Calculated properties

cordylite (NaBaCe₂(CO₃)₄F) by r2SCAN+U → on-site magnetic moment m_Ce 0.94 μ_B
tetragonal La₈InBi₅ (space group I-4) by r2SCAN+rVV10 → on-site magnetic moment m_In -0.06 μ_B
tetragonal PaF₄ (space group P-42₁c) by r2SCAN meta-GGA → on-site magnetic moment m_Pa 0.82 μ_B
rhombohedral Eu₃Pd₂ (space group R-3) by r2SCAN meta-GGA → on-site magnetic moment m_Pd -0.06 μ_B
ScZrCoRh (space group F-43m) by r2SCAN meta-GGA → on-site magnetic moment m_Sc -0.15 μ_B, on-site magnetic moment m_Zr -0.18 μ_B, on-site magnetic moment m_Co 1.51 μ_B, on-site magnetic moment m_Rh 0.32 μ_B
tetragonal Hf₃VFe₄ (space group P4/mmm) by r2SCAN meta-GGA → on-site magnetic moment m_V -1.69 μ_B
Fe2Ni5Al (space group I4/mmm) by r2SCAN meta-GGA → on-site magnetic moment m_Fe 2.96 μ_B, on-site magnetic moment m_Al -0.04 μ_B
hexagonal Ta₂Co₃P (space group P6₃/mmc) by r2SCAN meta-GGA → on-site magnetic moment m_Ta 0.12 μ_B, on-site magnetic moment m_Co 0.15 μ_B
orthorhombic Sc₂TiIn (space group Ama2) by r2SCAN meta-GGA → on-site magnetic moment m_Ti 1.46 μ_B, on-site magnetic moment m_In -0.09 μ_B
monoclinic Na₂Mn(AsO₄)(CO₃) (space group P2₁/m) by r2SCAN+U → on-site magnetic moment m_Mn 3.42 μ_B
triclinic CuMnCr₂O₆ (space group P1) by r2SCAN+U → on-site magnetic moment m_Cu -0.67 μ_B, on-site magnetic moment m_Mn 2.76 μ_B
monoclinic UTeBr₃ (space group P2/c) by r2SCAN+rVV10 → on-site magnetic moment m_U 2.02 μ_B, on-site magnetic moment m_Te -0.09 μ_B